DFT results

SG4 gives rhombohedral Hg2SeTe (R3m, #160) a unit-cell volume (hexagonal axes) of 761.5 Å³ and a number of formula units Z of 6.

r2SCAN gives tetragonal Nb2VCN2 (I4/mmm, #139) a unit-cell volume of 124.9 Å³, a number of formula units Z of 2 and a volume per atom of 10.41 Å³.

PET-OMat-S (machine-learned potential) predicts that MnCoNi (I4mm) has a volume of the conventional unit cell (Z = 2) of 63.68 Å³.

rVV10 gives tetragonal Be (P4_2/mnm, #136) a cell volume of 31.63 Å³ and a number of atoms in the cell of 4.

r²SCAN+rVV10 predicts that hexagonal Ga2Ac (P6/mmm, #191) has a unit cell volume (3 atoms) of 77.13 Å³.

r2SCAN gives rhombohedral BeK4Te3O12 (R-3m, #166) a volume of the conventional unit cell (hexagonal axes) of 824.4 Å³ and a number of formula units Z of 3.

SCAN gives tetragonal Ni7GeAs2 (I4/mmm, #139) a unit cell volume of 241.7 Å³, a number of atoms in the cell of 20 and a volume per atom of 12.09 Å³.

SevenNet-l3i5 (machine-learned potential) predicts that orthorhombic MnRb2Br4 (Fmmm, #69) has a conventional cell volume (28 atoms) of 1004 Å³.